DFT results

We ran DFT-PBEsol on AlGaMgSSe2Te (space group #1) (P1 configuration, 50% heteroatomic pairs) and found that its volume is 25.7 Å3/atom. We ran r²SCAN + spin-orbit coupling on AsNaS2 (space group #14) and found that its 900 K intrinsic carrier concentration is 1.6e+16 cm^-3. When BaNiZn intermetallic (space group #194) is calculated with DFT-PBEsol, the softest optical mode frequency at q = 0 (negative if unstable) is 62.04 cm-1, the basal-plane ρe-ph at room temperature is 21.25 μΩ cm, the 300 K lattice-scattering resistivity along c is 24.33 μΩ cm, the e-ph coupling constant is 0.270 and the mean free path le of conduction electrons at room temperature is 9.234 nm. We ran r²SCAN+rVV10 and r²SCAN on the cadmium aluminum bismuth telluride CdAlBiTe (space group #160) and found that its average LO phonon energy is 24 meV. We ran SevenNet-0 (machine-learned potential) on MnTe (space group Cmc21) (remark: doubtful) and found that its highest phonon frequency at q = 0 for the cell used in the calculation is 166.5 cm-1. We ran DFT-r2SCAN on AgAsHg2O4 (space group #55) and found that its effective mass of holes in the c direction is 0.48 m_e, its hole eff. mass (b direction) is 1.1 m_e and its a-axis hole mass mh,a is 1.8 m_e. When the barium cerium oxide Ba2Ce2O5 (space group #55) is calculated with DFT-r2SCAN, the E_f is -3.23 eV atom⁻¹. We ran DFT-r2SCAN on Ca5Ga2Al intermetallic (space group #69) and found that its electronic DOS in a window of about ±0.4 eV centered on the Fermi energy is 0.734 states/eV per atom. When electrons in CaAu2SnS4 (space group I222) is calculated with r²SCAN + spin-orbit coupling, the thermoelectric power at 600 K and a carrier density of 1e+18 cm⁻³ is -496 μV/K, the thermoelectric power at 600 K and a carrier density of 1e+19 cm⁻³ is -300 μV/K, the thermoelectric power at 600 K and a carrier density of 1e+20 cm⁻³ is -124 μV/K and the thermoelectric power at 600 K and a carrier density of 1e+21 cm⁻³ is -37 μV/K. We ran DFT-PBEsol on the rubidium silver iridium chloride Rb2AgIrCl6 (space group #87) and found that its volume is 24.6 Å3/atom. When Al7P4Sb3 (space group #146) is calculated with DFT-HSE06, the calculated direct gap Eg,dir is 2.243 eV and the harmonic average of the effective mass of holes over crystal directions is 0.319 m_e. We ran r²SCAN+U on the lanthanum molybdenum oxide LaMoO4 (space group #88) (remark: has imaginary modes) and found that its largest imaginary phonon frequency is -28 cm-1 and its ω_max is 818 cm-1. We ran DFT-r2SCAN on Pu2RhCu3 (space group R-3m) and found that its magnetic moment per atom is 0.00 Bohr magnetons per atom. When Au8Ga (space group Immm) is calculated with DFT-r2SCAN, the average interband dielectric loss factor ε″ over the 800–2500 nm band is 35. When Ga4NP2Sb (space group P3m1) (+1% uniaxial strain along [1-100]) is calculated with DFT-HSE06, the calculated band-gap energy is 0.00 eV. When the calcium copper aluminum silicide Ca3CuAl3Si2 (space group #189) is calculated with DFT-r2SCAN, the Cu quadrupolar coupling constant CQ (absolute value) is 8.99 MHz, the highest NQR transition frequency for Cu is 4.50 MHz, the EFG tensor eigenvalue Vzz for Al is -1.10 ×10²¹ V/m², the EFG asymmetry (Al) is 0.11, the Al quadrupolar coupling constant CQ (absolute value) is 3.91 MHz and the highest NQR transition frequency for Al is 1.17 MHz.